When In₂Ni₄Au₂BC (space group I4/mmm, tetragonal) is calculated with r2SCAN+rVV10, the unit cell volume (Z = 2) is 264.9 Å³.
We ran r2SCAN meta-GGA on HfMnCoGe (space group F-43m) and found that its unit cell volume (16 atoms) is 212.4 Å³.
We ran GFN1-xTB (tight binding) on Ga₂PAs (space group Cm, monoclinic) and found that its unit cell volume is 556.1 Å³ and its number of formula units Z is 6.
We ran r2SCAN meta-GGA on SiC₃ (space group P4₂/nmc, tetragonal) and found that its unit cell volume is 453.4 Å³ and its number of formula units Z is 8.
We ran PET-OMat-S (machine-learned potential) on WMoO₅ (space group Amm2, orthorhombic) and found that its unit cell volume is 197.2 Å³, its number of atoms in the cell is 14 and its volume per atom is 14.08 Å³.
We ran PET-OMAD-S+D3(BJ) (machine-learned potential) on NaLiSe2 (space group P-3m1) and found that its unit cell volume is 327.7 Å³ and its number of formula units Z is 4.
When Pd₃CoSi₈ (space group Pmmm, orthorhombic) is calculated with GGA-PBEsol, the unit cell volume is 178.2 Å³ and the number of formula units Z is 1.
When Ni₂TbP₂ (space group I4/mmm, tetragonal) is calculated with r2SCAN meta-GGA, the unit cell volume is 139.4 Å³, the number of formula units Z is 2 and the volume per atom is 13.94 Å³.
We ran optPBE-vdW on CsHS (cesium hydrosulfide) (space group R3m, rhombohedral) and found that its unit cell volume (hexagonal axes) is 278.3 Å³ and its number of formula units Z is 3.
We ran MACE-MPA-0 (machine-learned potential) on Al₅RhY (space group P4/mmm, tetragonal) and found that its unit cell volume (7 atoms) is 126.8 Å³.
When C₈H₅MnO₃ (space group P2₁/c, monoclinic) is calculated with r2SCAN+rVV10, the unit cell volume (68 atoms) is 739.8 Å³ and the volume per atom is 10.88 Å³.
We ran r2SCAN meta-GGA on CdTe (cadmium telluride) (space group P6₃/mmc, hexagonal) and found that its unit cell volume (Z = 2) is 113.9 Å³.
When PtCoW₂ (space group Pmm2, orthorhombic) is calculated with r2SCAN meta-GGA, the unit cell volume (Z = 1) is 56.63 Å³ and the volume per atom is 14.16 Å³.
We ran r2SCAN meta-GGA on Ba₂Cs₂AsSb (space group P4mm, tetragonal) and found that its unit cell volume is 297.1 Å³ and its number of formula units Z is 1.
When C6H8I2N2Ni (space group P2/c) is calculated with rVV10, the unit cell volume is 521.3 Å³ and the number of atoms in the cell is 38.
We ran r2SCAN-L on Zr (zirconium) (space group Fm-3m, cubic) and found that its unit cell volume (4 atoms) is 93.44 Å³.